{"formula": "Cu2HPSe4", "sg": "P1", "xc": "HSE06 hybrid DFT", "formation energy [eV per atom]": -0.2}
{"formula": "tetragonal Y₈SnSb₅", "sg": "I-4, tetragonal", "case": "Sb-121 Moessbauer spectrometry", "xc": "r2SCAN+rVV10", "mean isomer shift against InSb [mm/s]": 1.64}
{"formula": "SnPtS2Se2", "sg": "P-3m1", "case": "+2% biaxial strain in the (0001) plane", "xc": "rev-vdW-DF2", "remark": "doubtful: it relaxed to a cell whose proportions differ from the given one's by over 8%", "lowest optical phonon at the zone centre (negative if imaginary) [cm⁻¹]": 33.43}
{"formula": "lautite (CuAsS)", "xc": "r2SCAN meta-GGA", "mean phonon frequency [cm-1]": 190, "Debye temperature of the mean phonon frequency [K]": 364, "widest phonon gap [cm-1]": 28, "zero point energy [meV/atom]": 35.3, "isochoric specific heat at 298 K [J/(g K)]": 0.403}
{"formula": "C6H5NO3", "sg": "P21/m", "case": "at 1 GPa", "xc": "optB86b-vdW", "hole mass (harmonic mean over directions) [m_e]": 2.301}
{"formula": "monoclinic Zr₅Ti₇O₂₄", "sg": "Pc, monoclinic", "case": "vacant O site, site 2a at 0.06 0.34 0.33, in the growth that favours it most", "xc": "r2SCAN with HSE06 band edges", "remark": "further charges may be stable", "formation energy with Fermi level at valence band top (charge +2) [eV]": -5.65, "formation energy with Fermi level at valence band top (charge +1) [eV]": -2.04, "formation energy with Fermi level at valence band top (charge 0) [eV]": 1.71}
{"formula": "orthorhombic CuMgVO₄", "sg": "Cmcm, orthorhombic", "case": "(010) face, 2 O termination above Cu", "xc": "r2SCAN meta-GGA", "surface energy [J/m²]": 0.6}
{"formula": "cubic ordered Li₃Sb₀.₂₅As₀.₇₅", "sg": "Pm-3m, cubic", "xc": "HSE06 hybrid DFT", "calculated band gap [eV]": 1.5}
{"formula": "orthorhombic BaSm₂CoO₅", "sg": "Immm, orthorhombic", "xc": "r2SCAN meta-GGA", "mean spins with what they induce (Co) [μB]": 2.91}
{"formula": "rhombohedral B₄P₂AsSb", "sg": "R3m, rhombohedral", "case": "neutral vacant Sb site, 72-atom cell, from the pure elements", "xc": "r2SCAN+D3(BJ)-ATM", "remark": "doubtful: it includes the strain energy of another functional's geometry", "formation energy [eV]": 3.1}
{"formula": "AgZn8Ga2", "sg": "C2/m", "xc": "r2SCAN meta-GGA", "absorption of a small sphere in water (400 to 700 nm) [μm²/μm³]": 6.6, "absorption of a small sphere in water (700 to 1350 nm) [μm²/μm³]": 1.6}
{"formula": "Pb on a SiGe (110) substrate", "xc": "r2SCAN meta-GGA", "interface energy [J/m²]": 0.735}